Computed values

At the r²SCAN+rVV10 level, ClH$_{2}$S$_{2}$Y in P2$_{1}$/m, no. 11 shows a DOS-weighted average of E − E$_{VBM}$ over occupied Cl 3p states of -2.84 eV.

At the r2SCAN level, Al$_{5}$Au$_{2}$Sr in Immm, no. 71 shows a density of states at the Fermi level of 0.26 per eV per atom.

According to r²SCAN+rVV10, Na$_{2}$O$_{6}$SiTe in R3, no. 146 (remark: doubtful) has a harmonic mean of the directional hole effective masses of 5.494 m₀.

At the r²SCAN+U level, Li12MnO7 in C2 shows a spin-spiral stabilization energy relative to the most stable collinear configuration of 0.0 meV per magnetic atom, a deviation from collinearity of the nearest mutually rotated spins in the spin spiral of 0.00 degrees and a turn angle per unit length of the magnetic spiral of 0 ° per nm.